DFT results

| crystal | space group | case | method | lowest Γ-point phonon frequency excluding acoustic modes (imaginary reported as negative) [cm-1] |
|---|---|---|---|---|
| rhombohedral In4ZnSb4S | R3m | - | PET-OMat-S (machine-learned potential) | -35.05 |
| monoclinic strontium peroxide (SrO2) | C2/c | under 7.5 GPa pressure | PBEsol | 59.29 |